Computed values

Formula; Space group; Case; Method; Result
rhombohedral sodium mercury arsenide (Na4HgAs2); R-3m; absolute temperature 300 K; r2SCAN+rVV10; "median mean free path of heat carriers 24 nm; median vg of heat-carrying phonons 1.8 km s⁻¹; median lifetime of heat-carrying phonons 13 ps"
kesterite Cu2ZnGeS4; I-4; electrons; HSE06 + SOC; "maximum power factor per unit relaxation time (PF/τ) at room temperature 5.5 ×10¹⁰ W/(m K² s); maximum power factor per unit relaxation time (PF/τ) at 600 K 17 ×10¹⁰ W/(m K² s); maximum power factor per unit relaxation time (PF/τ) at 900 K 29 ×10¹⁰ W/(m K² s)"
tetragonal intermetallic Y2ZnBi4; P-4m2; -; r2SCAN+rVV10; "mean Bader basin volume V_Bader of Y 17.8 Å³; mean Bader basin volume V_Bader of Zn 18.6 Å³; mean Bader basin volume V_Bader of Bi 35.5 Å³"
rhombohedral Ca3S4Sb2Te2; R-3m; -; r2SCAN+rVV10; "slope of Eg versus pressure -68.7 meV/GPa; theoretical hydrostatic deformation potential of the gap (dE_g/dlnV) 2.69 eV; theoretical derivative of the smallest direct gap with respect to ln V 2.69 eV; bulk modulus (K) 39.1 GPa"
monoclinic potassium chromium hafnium sulfide (KCrHfS4); Pm; -; DFT (r2SCAN); "energy above the convex hull 0.0 meV/atom; crystal binding energy relative to isolated atoms 4.77 eV atom⁻¹; crystal density 3.90 g/cm^3; formation energy E_f calculated with spin–orbit coupling (SOC) -1.550 eV atom⁻¹"
dirhodium trioxide(II); -; absolute temperature 600 K; DFT (r2SCAN); "median mean free path of heat carriers 46 nm; median vg of heat-carrying phonons 3.7 km s⁻¹; median lifetime of heat-carrying phonons 11 ps"
monoclinic europium tungsten fluoride (EuWF6); C2/m; -; r2SCAN+U; maximum ρλ over the transport axes 573 ×10⁻¹⁶ Ω m²
orthorhombic intermetallic TbPtGa; Pnma; -; DFT (r2SCAN); "Drude plasma energy ħΩ_p 4.04 eV; root-mean-square Fermi velocity 4.89 ×10⁵ m/s; bulk resistivity × electron mean free path 15.7 ×10⁻¹⁶ Ω m²; minimum unscreened plasma frequency 3.36 eV; ħω_p (max) 4.38 eV; ρλ along the most favorable axis 13.0 ×10⁻¹⁶ Ω m²"
TaFe2B2; P4/mbm; -; DFT (r2SCAN); "rigidity modulus 94 GPa; modulus of elasticity 247 GPa"
tetragonal intermetallic YRhAg2; I4/mmm; -; DFT (r2SCAN); "ε2 at 0.5 eV excluding the intraband (Drude) term 11; ε2 at 0.75 eV excluding the intraband (Drude) term 19; ε2 at 1 eV excluding the intraband (Drude) term 18; ε2 at 1.25 eV excluding the intraband (Drude) term 17; ε2 at 1.5 eV excluding the intraband (Drude) term 18; ε2 at 2 eV excluding the intraband (Drude) term 22"
A15 V3Au; Pm-3n; -; WC; electronic DOS in a window of about ±0.2 eV centered on the Fermi energy 1.791 states/eV per atom
Ag(111) coating on TaN-ended Ta2N(11−21) (ε-Fe2N structure); -; -; r2SCAN+rVV10; "reversible work per unit area to separate the interface into two free surfaces 2.52 J m-2; interfacial work of adhesion (bounded above by 2γ of the metal) 2.48 J m-2; Young's contact angle 0 degrees; equilibrium interface separation deq 2.37 Å"